First-principles data

ZnHg<sub>2</sub>Te<sub>3</sub> in I-4m2, no. 119 by Stillinger-Weber (force field) -> cell volume V 381.7 Å³, number of atoms in the cell 12
BeZn3SeS3 in R3m by r2SCAN -> cell volume V (hexagonal axes) 454.1 Å³, number of formula units Z 3, volume per atom 18.92 Å³
Mg<sub>2</sub>CrBi in P-1, no. 2 by r2SCAN+rVV10 -> cell volume V 1881 Å³, number of atoms in the cell 80, volume per atom 23.51 Å³
Ti<sub>2</sub>RuCu in P4/mmm, no. 123 by SevenNet-l3i5 (machine-learned potential) -> cell volume V (4 atoms) 59.15 Å³, volume per atom 14.79 Å³
Hg<sub>2</sub>SeTe in R3m, no. 160 by Stillinger-Weber (force field) -> cell volume V (hexagonal axes) 370.0 Å³, number of formula units Z 3
Ta<sub>8</sub>CP<sub>3</sub> in P422, no. 89 by PBEsol -> cell volume V 176.7 Å³, number of atoms in the cell 12
LaCuOS in P4/nmm by PBEsol -> cell volume V 129.8 Å³, number of formula units Z 2, volume per atom 16.23 Å³
Sn<sub>2</sub>PbSi in Pmm2, no. 25 by optB88-vdW -> cell volume V (Z = 1) 137.7 Å³, volume per atom 34.43 Å³
LaTcNiSi2 in I-4m2 by r2SCAN -> cell volume V 173.6 Å³, number of atoms in the cell 10
CdRhNiHg in F-43m, no. 216 by HSE06 -> cell volume V (16 atoms) 252.3 Å³
alpha-B<sub>2</sub>O<sub>3</sub> by PBE0 -> cell volume V 142.2 Å³, number of formula units Z 3, volume per atom 9.480 Å³
Zn3BiI3 in Pm by SevenNet-0 (machine-learned potential) -> cell volume V 260.2 Å³, number of formula units Z 1, volume per atom 37.17 Å³
NaLaOSe in R3m, no. 160 by SevenNet-0+D3(BJ) (machine-learned potential) -> cell volume V (hexagonal axes, 12 atoms) 253.8 Å³
Cs<sub>2</sub>NaGaF<sub>6</sub> in R-3m, no. 166 by r2SCAN -> cell volume V (hexagonal axes) 1013 Å³, number of formula units Z 6
CaCoOS in Cmc2<sub>1</sub>, no. 36 by SevenNet-l3i5 (machine-learned potential) -> cell volume V (Z = 4) 271.2 Å³, volume per atom 16.95 Å³
K<sub>2</sub>TiBrCl<sub>5</sub> in I4mm, no. 107 by r2SCAN -> cell volume V 487.3 Å³, number of atoms in the cell 18
2H-CuScO<sub>2</sub> in P6<sub>3</sub>/mmc, no. 194 by r2SCAN -> cell volume V 101.6 Å³, number of atoms in the cell 8
antiperovskite Ni<sub>3</sub>InC by HSE06 -> cell volume V (5 atoms) 56.04 Å³
CrSe in P63/mmc by PBEsol (remark: not the ground state) -> cell volume V 67.58 Å³, number of formula units Z 2, volume per atom 16.89 Å³
AgCd2GaSe2S2 in Fmm2 by vdW-DF3-opt2 -> cell volume V (Z = 4) 796.9 Å³
BaIrN in P4/mmm, no. 123 by PBE+D3 -> cell volume V 63.54 Å³, number of formula units Z 1
TiVC in P2<sub>1</sub>/m, no. 11 by r2SCAN -> cell volume V (6 atoms) 71.17 Å³, volume per atom 11.86 Å³
ZrHf<sub>3</sub>C<sub>4</sub> in Pmmm, no. 47 by r2SCAN -> cell volume V (8 atoms) 100.8 Å³
RbSnAs in P3m1, no. 156 by PBEsol -> cell volume V 98.86 Å³, number of atoms in the cell 3
Sc<sub>2</sub>Ni<sub>5</sub>RhB<sub>4</sub> in Cmmm, no. 65 by HSE06 -> cell volume V (Z = 2) 255.8 Å³
2H-AlP by PBE -> cell volume V 83.71 Å³, number of atoms in the cell 4
EuRh3B in Pm-3m by r2SCAN -> cell volume V 75.00 Å³, number of atoms in the cell 5
c-BN by LDA -> cell volume V (Z = 4) 46.00 Å³
Zr3TaMo2B2N4 in Amm2 by r2SCAN -> cell volume V 269.3 Å³, number of formula units Z 2
Nb<sub>4</sub>AgAu<sub>3</sub>In<sub>4</sub> in Imm2, no. 44 by HSE06 -> cell volume V (24 atoms) 449.4 Å³, volume per atom 18.73 Å³
AgMgBO<sub>3</sub> in P-1, no. 2 by PBEsol -> cell volume V (12 atoms) 131.3 Å³, volume per atom 10.94 Å³
Sn<sub>2</sub>STe in P4/mmm, no. 123 by r2SCAN -> cell volume V 115.1 Å³, number of formula units Z 1